Calculated properties

When Ti2Al3 in P4/m is calculated with r²SCAN, the ħω_p is 3.30 eV, the r.m.s. Fermi speed is 3.32 ×10⁵ m/s, the ρ_0 × λ is 16.0 ×10⁻¹⁶ Ω m², the lowest free-carrier plasma energy is 3.06 eV, the plasma frequency along the direction where it is highest is 3.42 eV and the ρλ product along the best axis is 15.7 ×10⁻¹⁶ Ω m².

When Zr3N2 in R3m is calculated with LDA, the near-Fermi-level density of states (DOS, window half-width ≈ 0.2 eV) is 0.745 states/eV per atom.